DFT results

Ag2S3Ti in #9 was studied in PET-OMat-S (machine-learned potential), where its lowest zone-center optical phonon frequency (negative if imaginary) equals 17.59 cm⁻¹. Within GGA-PBEsol, AsBi6Sb in #160 is found to have a lowest zone-center optical phonon frequency (negative if imaginary) of 25.23 cm⁻¹. CsCuSe in Cmcm (-1.2% uniaxial strain along [100]) was studied in GGA-PBEsol, where its lowest zone-center optical phonon frequency (negative if imaginary) equals 22.61 cm⁻¹, its one-third of the trace of the high-frequency dielectric tensor equals 4.595 and its polarization-averaged long-wavelength refractive index equals 2.144. Within GGA-PBEsol, gamma-Ge3N4 in Fd-3m (-2% uniaxial strain along [001]) is found to have a lowest zone-center optical phonon frequency (negative if imaginary) of 141.1 cm⁻¹. HfO4Zn2 in #74 was studied in HSE, where its lowest zone-center optical phonon frequency (negative if imaginary) equals 48.94 cm⁻¹. Within LDA, wurtzite BP ((11-20) biaxial strain, ε = +1.5%) is found to have a lowest zone-center optical phonon frequency (negative if imaginary) of 215.7 cm⁻¹. Within PBEsol+D3(BJ), N in #15 (P = 8 GPa) is found to have a lowest zone-center optical phonon frequency (negative if imaginary) of 129.6 cm⁻¹. B20 GeMn was studied in GGA-PBEsol, where its lowest zone-center optical phonon frequency (negative if imaginary) equals 134.2 cm⁻¹. Pt3SSe2Te3 in #156 was studied in rVV10, where its lowest zone-center optical phonon frequency (negative if imaginary) equals 26.56 cm⁻¹. Within r²SCAN, OsTi3 in #71 is found to have a lowest zone-center optical phonon frequency (negative if imaginary) of 152.9 cm⁻¹. Within PET-OMat-S (machine-learned potential), Ag2Al3Cu3Ni2 in #8 is found to have a lowest zone-center optical phonon frequency (negative if imaginary) of 65.15 cm⁻¹. Within r²SCAN, Cd7MgTe8 in #156 is found to have a lowest zone-center optical phonon frequency (negative if imaginary) of 28.14 cm⁻¹, a directionally averaged lattice thermal conductivity κ_L at 300 K of 3.973 W m-1 K-1, a κ_L (⊥ c, 300 K) of 3.772 W m-1 K-1, a lattice thermal conductivity in the c direction at 300 K of 4.375 W m-1 K-1 and a Tr(κ_L)/3 at 300 K with zero isotopic mass variance of 4.020 W m-1 K-1. Within HSE06+D3(BJ), Cl2F2La2Se in #166 (+1.2% axial strain in the [1-100] direction) is found to have a lowest zone-center optical phonon frequency (negative if imaginary) of 58.78 cm⁻¹. Within r²SCAN, AsIn6P2Sb3 in #156 is found to have a lowest zone-center optical phonon frequency (negative if imaginary) of 25.17 cm⁻¹. Within GGA-PBEsol, Cu5Pt3 in #166 is found to have a lowest zone-center optical phonon frequency (negative if imaginary) of 67.76 cm⁻¹, a basal-plane resistivity due to electron-phonon scattering at 300 K of 8.211 micro-ohm cm, a phonon resistivity ρ_ph parallel to c at T = 300 K of 8.066 micro-ohm cm, an electron-phonon coupling constant λ of 0.199 and a 300 K electron mean free path of 14.44 nm. Within PET-OMAD-S (machine-learned potential), Cl2Rb in #139 is found to have a lowest zone-center optical phonon frequency (negative if imaginary) of 24.29 cm⁻¹. PdTa in #51 was studied in HSE, where its lowest zone-center optical phonon frequency (negative if imaginary) equals -32.94 cm⁻¹. Within PET-OMat-S (machine-learned potential), Hg2Mg4SeTe5 in #156 (-1.6% axial strain in the [11-20] direction) is found to have a lowest zone-center optical phonon frequency (negative if imaginary) of 15.50 cm⁻¹. Within SevenNet-l3i5 (machine-learned potential), HgSeTe3Zn3 in #25 (+1.12% shear, axes [100] and [010]) is found to have a lowest zone-center optical phonon frequency (negative if imaginary) of 26.62 cm⁻¹. Within PET-OMat-S (machine-learned potential), Ge2V in #139 is found to have a lowest zone-center optical phonon frequency (negative if imaginary) of 156.2 cm⁻¹. Ni4LiSb in C2/m was studied in HSE, where its lowest zone-center optical phonon frequency (negative if imaginary) equals 118.6 cm⁻¹. Hf2GeS4Se2 in Cm (-0.5% uniaxial strain along [010]) was studied in r2SCAN+D3(BJ), where its lowest zone-center optical phonon frequency (negative if imaginary) equals 57.57 cm⁻¹. Within GGA-PBEsol, PdW3 in #223 is found to have a lowest zone-center optical phonon frequency (negative if imaginary) of 98.62 cm⁻¹. SrLa2Hg3 in P4/mmm was studied in GGA-PBEsol, where its lowest zone-center optical phonon frequency (negative if imaginary) equals 40.53 cm⁻¹. Within N12, pyrite-type O2Sn (+1% axial strain in the [111] direction) is found to have a lowest zone-center optical phonon frequency (negative if imaginary) of 91.66 cm⁻¹. quartz (O2Si) in #154 (+4.5% shear, axes [1-100] and [0001]) was studied in HSE, where its lowest zone-center optical phonon frequency (negative if imaginary) equals 101.3 cm⁻¹. CoH6Lu in #166 (+2.25% equibiaxial strain in (0001), other strain components zero) was studied in GGA-PBEsol, where its lowest zone-center optical phonon frequency (negative if imaginary) equals 45.93 cm⁻¹, its one-third of the trace of the high-frequency dielectric tensor equals 9.284, its polarization-averaged long-wavelength refractive index equals 3.047 and its birefringence Δn (n_e − n_o) equals 0.162. SnGe5 in Imm2 (+4.5% biaxial strain in the (010) plane) was studied in PET-MAD-S 1.6 (machine-learned potential), where its lowest zone-center optical phonon frequency (negative if imaginary) equals 73.63 cm⁻¹. Within GGA-PBEsol, LaZr3 in #123 is found to have a lowest zone-center optical phonon frequency (negative if imaginary) of 60.11 cm⁻¹, a basal-plane resistivity due to electron-phonon scattering at 300 K of 53.73 micro-ohm cm, a phonon resistivity ρ_ph parallel to c at T = 300 K of 71.00 micro-ohm cm, an electron-phonon coupling constant λ of 1.407 and a 300 K electron mean free path of 1.549 nm. Ga2SeTe in #186 was studied in PET-OMat-S+D3(BJ) (machine-learned potential), where its lowest zone-center optical phonon frequency (negative if imaginary) equals 17.26 cm⁻¹. Cd3Te4Zn in #38 (-3% axial strain in the [100] direction) was studied in PBE0-1/3, where its lowest zone-center optical phonon frequency (negative if imaginary) equals 30.99 cm⁻¹. La3YSc4Sb4 in I4mm (+5.4% shear strain between [001] and [100]) was studied in GGA-PBEsol, where its lowest zone-center optical phonon frequency (negative if imaginary) equals 69.86 cm⁻¹.